Computed values

r2SCAN+rVV10 gives AgMg2InTe4 (space group I-42m, No. 121) (evaluated at temperature T = 300 K) a phonon thermal conductivity along the a axis of 2.6 W/mK, a b-axis lattice thermal conductivity of 2.6 W/mK and a κL,c of 2.4 W/mK.

r2SCAN predicts that LiSrP (space group P63/mmc) (at 300 K) has a lattice contribution to the thermal conductivity of 3.6 W/mK, a phonon thermal conductivity of the isotopically pure crystal of 3.6 W/mK, a lattice thermal conductivity of a polycrystal with 100 nm grains of 2.5 W/mK, a lattice thermal diffusivity of 2.1 mm²/s, a CV of 1.67 MJ/(m³ K) and a heat-capacity-weighted mean anharmonic linewidth relative to frequency (%) of 2.3.

r2SCAN predicts that CsMn(CN)3 (space group Fm-3m, No. 225) (evaluated at temperature T = 300 K) has a lattice contribution to the thermal conductivity of 4.5 W/mK, a phonon thermal conductivity of the isotopically pure crystal of 4.5 W/mK, a lattice thermal conductivity of a polycrystal with 100 nm grains of 4.1 W/mK, a lattice thermal diffusivity of 2.5 mm²/s and a CV of 1.81 MJ/(m³ K).

r2SCAN predicts that CuMnHfS4 (space group Imma, No. 74) (evaluated at temperature T = 600 K) has a phonon thermal conductivity along the a axis of 2.2 W/mK, a b-axis lattice thermal conductivity of 1.9 W/mK and a κL,c of 1.4 W/mK.

r2SCAN+U predicts that NiFe2(PO4)2 (space group P2_1/c, No. 14) (evaluated at temperature T = 300 K) has a lattice contribution to the thermal conductivity of 6.2 W/mK, a phonon thermal conductivity of the isotopically pure crystal of 6.2 W/mK, a lattice thermal conductivity of a polycrystal with 100 nm grains of 4.3 W/mK, a lattice thermal diffusivity of 2.5 mm²/s, a CV of 2.47 MJ/(m³ K) and a heat-capacity-weighted mean anharmonic linewidth relative to frequency (%) of 1.8.

r2SCAN+rVV10 gives Ca6Se5 (space group C2/m, No. 12) (evaluated at temperature T = 600 K) a phonon thermal conductivity along the a axis of 3.5 W/mK, a b-axis lattice thermal conductivity of 3.4 W/mK and a κL,c of 3.5 W/mK.

r2SCAN predicts that BaSrSi (space group Pnma, No. 62) (evaluated at temperature T = 600 K) has a phonon thermal conductivity along the a axis of 0.58 W/mK, a b-axis lattice thermal conductivity of 0.67 W/mK and a κL,c of 0.64 W/mK.

r2SCAN gives Ti3AlC4 (space group Pm-3m, No. 221) (evaluated at temperature T = 600 K) (remark: metallic, and in good metals electrons carry most of the heat; by r2SCAN, their part is 43 W/(m K) at 300 K; the lattice part leaves out scattering by electrons, so may be too high) a lattice contribution to the thermal conductivity of 12 W/mK, a phonon thermal conductivity of the isotopically pure crystal of 12 W/mK, a lattice thermal conductivity of a polycrystal with 100 nm grains of 9.2 W/mK, a lattice thermal diffusivity of 3.2 mm²/s, a CV of 3.75 MJ/(m³ K) and a heat-capacity-weighted mean anharmonic linewidth relative to frequency (%) of 1.9.

r2SCAN+rVV10 predicts that BaSr5Te6 (space group C2/m) (at 600 K) has a lattice contribution to the thermal conductivity of 3.2 W/mK, a phonon thermal conductivity of the isotopically pure crystal of 3.2 W/mK, a lattice thermal conductivity of a polycrystal with 100 nm grains of 2.5 W/mK, a lattice thermal diffusivity of 2.9 mm²/s, a CV of 1.08 MJ/(m³ K) and a heat-capacity-weighted mean anharmonic linewidth relative to frequency (%) of 2.4.

r2SCAN predicts that AgCuPO4 (space group I-4, No. 82) (evaluated at temperature T = 300 K) has a lattice contribution to the thermal conductivity of 2.1 W/mK, a phonon thermal conductivity of the isotopically pure crystal of 2.1 W/mK, a lattice thermal conductivity of a polycrystal with 100 nm grains of 1.6 W/mK, a lattice thermal diffusivity of 0.88 mm²/s, a CV of 2.33 MJ/(m³ K) and a heat-capacity-weighted mean anharmonic linewidth relative to frequency (%) of 3.7.

r2SCAN predicts that Ba6Re2ON6 (space group R-3, No. 148) (evaluated at temperature T = 300 K) (remark: metallic, and in good metals electrons carry most of the heat; the lattice part leaves out scattering by electrons, so may be too high) has a lattice contribution to the thermal conductivity of 1.6 W/mK, a phonon thermal conductivity of the isotopically pure crystal of 1.6 W/mK, a lattice thermal conductivity of a polycrystal with 100 nm grains of 1.2 W/mK, a lattice thermal diffusivity of 0.96 mm²/s, a CV of 1.62 MJ/(m³ K) and a heat-capacity-weighted mean anharmonic linewidth relative to frequency (%) of 4.6.

r2SCAN predicts that CuIrSiS4 (space group Imma, No. 74) (evaluated at temperature T = 600 K) has a lattice contribution to the thermal conductivity of 7.8 W/mK, a phonon thermal conductivity of the isotopically pure crystal of 7.8 W/mK, a lattice thermal conductivity of a polycrystal with 100 nm grains of 4.3 W/mK, a lattice thermal diffusivity of 3.3 mm²/s, a CV of 2.39 MJ/(m³ K) and a heat-capacity-weighted mean anharmonic linewidth relative to frequency (%) of 2.6.

r2SCAN+rVV10 predicts that Cs3Lu2Cl9 (space group R-3c, No. 167) (evaluated at temperature T = 300 K) has a phonon thermal conductivity along the a axis of 0.46 W/mK, a b-axis lattice thermal conductivity of 0.46 W/mK and a κL,c of 0.45 W/mK.

r2SCAN predicts that K2NiF4-type C2S (evaluated at temperature T = 300 K) has a phonon thermal conductivity along the a axis of 18 W/mK, a b-axis lattice thermal conductivity of 18 W/mK and a κL,c of 13 W/mK.

r2SCAN predicts that MgGaCrS4 (space group Imma) (at 300 K) has a lattice contribution to the thermal conductivity of 6.9 W/mK, a phonon thermal conductivity of the isotopically pure crystal of 7.0 W/mK, a lattice thermal conductivity of a polycrystal with 100 nm grains of 3.6 W/mK, a lattice thermal diffusivity of 3.6 mm²/s, a CV of 1.91 MJ/(m³ K) and a heat-capacity-weighted mean anharmonic linewidth relative to frequency (%) of 1.6.

r2SCAN gives GdCuS2 (space group P2_1/c, No. 14) (evaluated at temperature T = 300 K) a phonon thermal conductivity along the a axis of 1.8 W/mK, a b-axis lattice thermal conductivity of 2.1 W/mK and a κL,c of 1.8 W/mK.

r2SCAN predicts that PdPtS2 (space group Pmmm, No. 47) (evaluated at temperature T = 600 K) has a lattice contribution to the thermal conductivity of 24 W/mK, a phonon thermal conductivity of the isotopically pure crystal of 25 W/mK, a lattice thermal conductivity of a polycrystal with 100 nm grains of 13 W/mK, a lattice thermal diffusivity of 11 mm²/s, a CV of 2.13 MJ/(m³ K) and a heat-capacity-weighted mean anharmonic linewidth relative to frequency (%) of 0.68.

r2SCAN predicts that calcium orthoplumbate (space group Pbam, No. 55) (evaluated at temperature T = 600 K) has a lattice contribution to the thermal conductivity of 3.8 W/mK, a phonon thermal conductivity of the isotopically pure crystal of 3.8 W/mK, a lattice thermal conductivity of a polycrystal with 100 nm grains of 3.0 W/mK, a lattice thermal diffusivity of 1.3 mm²/s, a CV of 2.85 MJ/(m³ K) and a heat-capacity-weighted mean anharmonic linewidth relative to frequency (%) of 4.4.

r2SCAN+U predicts that GaMoF6 (space group R-3, No. 148) (evaluated at temperature T = 300 K) has a lattice contribution to the thermal conductivity of 10 W/mK, a phonon thermal conductivity of the isotopically pure crystal of 10 W/mK, a lattice thermal conductivity of a polycrystal with 100 nm grains of 7.2 W/mK, a lattice thermal diffusivity of 3.9 mm²/s, a CV of 2.67 MJ/(m³ K) and a heat-capacity-weighted mean anharmonic linewidth relative to frequency (%) of 2.1.

r2SCAN+rVV10 gives Sr2ZnAs2 (space group Cmc2_1, No. 36) (evaluated at temperature T = 600 K) a lattice contribution to the thermal conductivity of 0.85 W/mK, a phonon thermal conductivity of the isotopically pure crystal of 0.85 W/mK, a lattice thermal conductivity of a polycrystal with 100 nm grains of 0.76 W/mK, a lattice thermal diffusivity of 0.56 mm²/s, a CV of 1.53 MJ/(m³ K) and a heat-capacity-weighted mean anharmonic linewidth relative to frequency (%) of 7.0.

r2SCAN predicts that ScNbIr2Bi2 (space group Pmn21) (at 300 K) has a lattice contribution to the thermal conductivity of 8.7 W/mK, a phonon thermal conductivity of the isotopically pure crystal of 8.7 W/mK, a lattice thermal conductivity of a polycrystal with 100 nm grains of 4.7 W/mK, a lattice thermal diffusivity of 4.7 mm²/s, a CV of 1.83 MJ/(m³ K) and a heat-capacity-weighted mean anharmonic linewidth relative to frequency (%) of 0.56.

r2SCAN+rVV10 predicts that CrTeS4 (space group P2/m, No. 10) (evaluated at temperature T = 600 K) has a phonon thermal conductivity along the a axis of 7.0 W/mK, a b-axis lattice thermal conductivity of 9.5 W/mK and a κL,c of 1.1 W/mK.

r2SCAN predicts that orthorhombic Dy2TiO5 (evaluated at temperature T = 300 K) has a lattice contribution to the thermal conductivity of 7.5 W/mK, a phonon thermal conductivity of the isotopically pure crystal of 7.5 W/mK, a lattice thermal conductivity of a polycrystal with 100 nm grains of 4.2 W/mK, a lattice thermal diffusivity of 3.1 mm²/s, a CV of 2.40 MJ/(m³ K) and a heat-capacity-weighted mean anharmonic linewidth relative to frequency (%) of 2.1.

r2SCAN gives Mg3CdO4 (space group Pmmm) (at 300 K) a lattice contribution to the thermal conductivity of 8.4 W/mK, a phonon thermal conductivity of the isotopically pure crystal of 8.5 W/mK, a lattice thermal conductivity of a polycrystal with 100 nm grains of 5.5 W/mK, a lattice thermal diffusivity of 2.6 mm²/s, a CV of 3.17 MJ/(m³ K) and a heat-capacity-weighted mean anharmonic linewidth relative to frequency (%) of 2.7.

r2SCAN predicts that CaAu2(SO4)4 (space group C2/m) (at 300 K) has a phonon thermal conductivity along the a axis of 1.3 W/mK, a b-axis lattice thermal conductivity of 4.4 W/mK and a κL,c of 1.4 W/mK.

r2SCAN+rVV10 gives BAsO3 (space group P21/c) (at 300 K) a phonon thermal conductivity along the a axis of 1.7 W/mK, a b-axis lattice thermal conductivity of 1.9 W/mK and a κL,c of 2.3 W/mK.

r2SCAN predicts that MgPtO3 (space group R3c) (at 300 K) has a lattice contribution to the thermal conductivity of 40 W/mK, a phonon thermal conductivity of the isotopically pure crystal of 41 W/mK, a lattice thermal conductivity of a polycrystal with 100 nm grains of 17 W/mK, a lattice thermal diffusivity of 14 mm²/s, a CV of 2.85 MJ/(m³ K) and a heat-capacity-weighted mean anharmonic linewidth relative to frequency (%) of 0.58.

r2SCAN+U predicts that MnCr(PO4)2 (space group P2_1/m, No. 11) (evaluated at temperature T = 600 K) has a phonon thermal conductivity along the a axis of 4.9 W/mK, a b-axis lattice thermal conductivity of 5.0 W/mK and a κL,c of 5.0 W/mK.

r2SCAN+rVV10 gives MgSb2Te4 (space group R-3m) (at 300 K) a phonon thermal conductivity along the a axis of 2.0 W/mK, a b-axis lattice thermal conductivity of 2.0 W/mK and a κL,c of 0.69 W/mK.

r2SCAN+rVV10 gives KBiP2Se6 (space group P21) (at 300 K) a lattice contribution to the thermal conductivity of 0.37 W/mK, a phonon thermal conductivity of the isotopically pure crystal of 0.38 W/mK, a lattice thermal conductivity of a polycrystal with 100 nm grains of 0.32 W/mK, a lattice thermal diffusivity of 0.27 mm²/s, a CV of 1.41 MJ/(m³ K) and a heat-capacity-weighted mean anharmonic linewidth relative to frequency (%) of 4.4.

r2SCAN+U predicts that Sr2MnO3F (space group P4/nmm) (at 300 K) has a lattice contribution to the thermal conductivity of 3.0 W/mK, a phonon thermal conductivity of the isotopically pure crystal of 3.0 W/mK, a lattice thermal conductivity of a polycrystal with 100 nm grains of 2.5 W/mK, a lattice thermal diffusivity of 1.2 mm²/s, a CV of 2.54 MJ/(m³ K) and a heat-capacity-weighted mean anharmonic linewidth relative to frequency (%) of 5.2.

r2SCAN predicts that magnesium silicofluoride (space group R-3, No. 148) (evaluated at temperature T = 300 K) has a lattice contribution to the thermal conductivity of 7.8 W/mK, a phonon thermal conductivity of the isotopically pure crystal of 7.8 W/mK, a lattice thermal conductivity of a polycrystal with 100 nm grains of 5.9 W/mK, a lattice thermal diffusivity of 2.9 mm²/s, a CV of 2.71 MJ/(m³ K) and a heat-capacity-weighted mean anharmonic linewidth relative to frequency (%) of 1.5.